Calculated properties

- quaternary Heusler MnCoNiSn, (001) in-plane biaxial strain of +1%, no out-of-plane cell relaxation: MACE-MPA-0 (machine-learned potential) lowest zone-centre optic mode frequency (negative when imaginary) 161.2 cm⁻¹
- NOBrF4 in I4cm, at 3 GPa: HSE06+D3 lowest zone-centre optic mode frequency (negative when imaginary) 80.21 cm⁻¹
- HfZrNbN$_{3}$ in P6$_{3}$mc, no. 186: PET-OMat-S (machine-learned potential) lowest zone-centre optic mode frequency (negative when imaginary) 60.74 cm⁻¹
- SrCaCl$_{2}$Br$_{2}$ in P-1, no. 2: DFT-r2SCAN lowest zone-centre optic mode frequency (negative when imaginary) 60.87 cm⁻¹, mean electronic dielectric constant ε$_{∞}$ 2.915, mean long-wavelength refractive index 1.707